DFT results

## Cs₂CuF₆ in I4/mmm, #139
r2SCAN results
volume of the conventional unit cell (18 atoms): 355.5 Å³
volume per atom: 19.75 Å³

## NbMo₂Al in P4₂/mmc, #131
r2SCAN results
volume of the conventional unit cell (8 atoms): 126.7 Å³

## VAl in Cmmm
r2SCAN results
volume of the conventional unit cell: 58.16 Å³
number of atoms in the cell: 4
volume per atom: 14.54 Å³

## MgO in Fm-3m
PBE+D3(BJ) results
volume of the conventional unit cell: 74.16 Å³
number of formula units Z: 4
volume per atom: 9.271 Å³